LAK run on full-Heusler NbFe2Al in Fm-3m, -2% biaxial strain in the (110) plane finished: calculated lowest direct bandgap = 0.631 eV
r²SCAN run on P4SiSnZn2 in No. 82 finished: Sn-site Vzz = -1.27 ×10²¹ V/m², electric field gradient asymmetry η at the tin nucleus = 0.00, Si-site Vzz = 0.22 ×10²¹ V/m², electric field gradient asymmetry η at the silicon nucleus = 0.00, P-site Vzz = -5.91 ×10²¹ V/m², electric field gradient asymmetry η at the phosphorus nucleus = 0.85
r²SCAN run on SnTi2Zr in No. 63 (remark: metallic, and in good metals electrons carry most of the heat) finished: B/G ratio = 1.96, longitudinal acoustic velocity = 5.51 km/s, vt = 3.04 km/s, average elastic wave velocity vm = 3.38 km/s, θD = 370 K, minimum phonon thermal conductivity = 0.87 W m-1 K-1
SevenNet-l3i5 (machine-learned potential) run on AlCaSi in No. 109 (remark: without LO-TO splitting) finished: maximum zone-center phonon frequency (no LO-TO splitting) = 397 cm^-1
vdW-DF3-opt1 run on zinc-blende InN, biaxial ε∥ = +1.2%, (001) plane finished: elastic strain energy = 1.574 meV atom⁻¹, direction-averaged in-plane stress σip (positive for tension) = 1.460 GPa
HSE06 run on AgTiF5 in Immm finished: calculated VBM–CBM gap = 3.37 eV
r²SCAN run on CN in No. 58 finished: C 2p electron count per atom (filled states) = 1.8, band center ε_2p − E_VBM of occupied C states = -8.59 eV, N 2p electron count per atom (filled states) = 3.3, band center ε_2p − E_VBM of occupied N states = -5.70 eV
r2SCAN+U run on BrCe2IO2 in No. 99 finished: I quadrupolar coupling magnitude = 26.4 MHz, max. NQR freq. (I) = 7.55 MHz, Br-site Vzz = -7.41 ×10²¹ V/m², electric field gradient asymmetry η at the bromine nucleus = 0.18, Br quadrupolar coupling magnitude = 55.3 MHz, max. NQR freq. (Br) = 27.8 MHz